We ran PBEsol+DMFT on Ni2W2Si3Ge (space group P4mm) and found that its largest long-lived d-shell local moment in the paramagnetic state is 0.054 Bohr magnetons, its max. instantaneous d moment is 0.971 Bohr magnetons and its m*/m_band is 1.057.
We ran PBEsol+DMFT on V3HfO6 (space group R-3, #148) and found that its largest long-lived d-shell local moment in the paramagnetic state is 0.000 Bohr magnetons and its max. instantaneous d moment is 1.628 Bohr magnetons.